DFT results

Q: What does SevenNet-0 (machine-learned potential) give for Ca2BiSbO6 (No. 146)?
A: The conventional cell volume (hexagonal axes) is 439.0 Å³, the number of formula units Z is 3 and the volume per atom is 14.63 Å³.

Q: What does r²SCAN+U+rVV10 give for Rb5Fe3Cl12 (No. 8)?
A: The unit cell volume (Z = 2) is 1164 Å³.

Q: What does GGA-PBEsol give for Hg3Sb2 (No. 224)?
A: The unit cell volume (Z = 2) is 308.4 Å³.

Q: What does r²SCAN give for Ge2TiTe4 (C2/m)?
A: The unit-cell volume is 401.7 Å³ and the number of atoms in the cell is 14.

Task: estimate the GGA-PBEsol result for double perovskite Ba2ScTaO6 (Fm-3m).
Answer: volume of the unit cell 549.5 Å³ and number of formula units Z 4

Q: What does WC give for CaSiN2 (No. 122)?
A: The volume of the conventional unit cell is 191.4 Å³ and the number of formula units Z is 4.

Q: What does HSE give for BaPb2P2O8 (No. 160)?
A: The unit cell volume (hexagonal axes, Z = 3) is 557.1 Å³.

Task: estimate the r²SCAN result for NaGdGeO4 (No. 62).
Answer: unit cell volume 398.4 Å³ and number of atoms in the cell 28